{"compound": "trigonal Cu2MgHfSe4", "space_group": "P-3m1", "method": "PBEsol", "volume of the conventional unit cell (8 atoms) [Å³]": 184.3, "volume per atom [Å³]": 23.04}
{"compound": "monoclinic CsBi5Te8", "space_group": "C2/m", "method": "r2SCAN+rVV10", "volume of the conventional unit cell [Å³]": 1065, "number of formula units Z": 2}
{"compound": "tetragonal Na2ZnSiSe4", "space_group": "I-4", "method": "PET-OMAD-S (machine-learned potential)", "volume of the conventional unit cell (Z = 2) [Å³]": 403.1}
{"compound": "monoclinic Ru2CuAl6", "space_group": "C2/c", "method": "PBEsol", "volume of the conventional unit cell [Å³]": 588.1, "number of atoms in the cell": 36, "volume per atom [Å³]": 16.34}
{"compound": "NaLa2Zr2Ta3S10", "space_group": "Cm", "method": "r2SCAN", "volume of the conventional unit cell (Z = 2) [Å³]": 744.5}
{"compound": "tetragonal Mg2CdZnTe4", "space_group": "P-4m2", "method": "SevenNet-0 (machine-learned potential)", "volume of the conventional unit cell [Å³]": 268.9, "number of formula units Z": 1, "volume per atom [Å³]": 33.62}
{"compound": "monoclinic In4PAsSb2", "space_group": "Pm", "method": "PBE", "volume of the conventional unit cell [Å³]": 256.0, "number of formula units Z": 1, "volume per atom [Å³]": 32.00}
{"compound": "cubic CuAl4BSe8", "space_group": "F-43m", "method": "r2SCAN", "volume of the conventional unit cell (56 atoms) [Å³]": 1104}
{"compound": "Sc2TiO2S2", "space_group": "P63/mmc", "method": "r2SCAN", "volume of the conventional unit cell (Z = 2) [Å³]": 197.3}
{"compound": "monoclinic Hg3Zn3Se4Te2", "space_group": "Cm", "method": "r2SCAN", "volume of the conventional unit cell (Z = 2) [Å³]": 671.0, "volume per atom [Å³]": 27.96}
{"compound": "Pb3SeO6", "space_group": "Cmcm", "method": "rev-vdW-DF2", "volume of the conventional unit cell (Z = 4) [Å³]": 774.7}
{"compound": "tetragonal Ta8CuAu3", "space_group": "P4/mmm", "method": "r2SCAN", "volume of the conventional unit cell [Å³]": 209.3, "number of atoms in the cell": 12}
{"compound": "orthorhombic ZnReO3F3", "space_group": "Pmn21", "method": "r2SCAN+rVV10", "volume of the conventional unit cell (16 atoms) [Å³]": 230.1}
{"compound": "CdZrIrNi", "space_group": "F-43m", "method": "r2SCAN", "volume of the conventional unit cell (16 atoms) [Å³]": 261.0, "volume per atom [Å³]": 16.31}
{"compound": "rhombohedral La2IrNi", "space_group": "R3m", "method": "HSE06+D3(BJ)", "volume of the conventional unit cell (hexagonal axes, 12 atoms) [Å³]": 305.8}
{"compound": "orthorhombic Ba4SnZr5O15", "space_group": "Cmmm", "method": "r2SCAN+rVV10", "volume of the conventional unit cell [Å³]": 731.8, "number of formula units Z": 2}
{"compound": "monoclinic TiB3N4", "space_group": "Pm", "method": "PET-MAD-S 1.6 (machine-learned potential)", "volume of the conventional unit cell (8 atoms) [Å³]": 62.29}
{"compound": "Ca(OH)F", "space_group": "Pnma", "method": "r2SCAN", "volume of the conventional unit cell [Å³]": 203.4, "number of formula units Z": 4}
{"compound": "rhombohedral Ca2Pd3Cu", "space_group": "R-3m", "method": "HSE06", "volume of the conventional unit cell (hexagonal axes, Z = 3) [Å³]": 335.2}
{"compound": "trigonal W2Re2S3Se5", "space_group": "P3m1", "method": "PBE+D3(BJ)", "volume of the conventional unit cell [Å³]": 224.1, "number of atoms in the cell": 12}
{"compound": "monoclinic La2IrRh2Hg", "space_group": "C2/m", "method": "HSE12s", "volume of the conventional unit cell [Å³]": 239.9, "number of formula units Z": 2}
{"compound": "LaTiBN", "space_group": "P4/nmm", "method": "r2SCAN", "volume of the conventional unit cell (Z = 2) [Å³]": 123.0}
{"compound": "rhombohedral Pd2AuSn4", "space_group": "R-3m", "method": "PET-OMAD-S (machine-learned potential)", "volume of the conventional unit cell (hexagonal axes) [Å³]": 450.5, "number of formula units Z": 3}
{"compound": "monoclinic WTa2S2Se4", "space_group": "Cm", "method": "rVV10", "volume of the conventional unit cell (18 atoms) [Å³]": 385.2}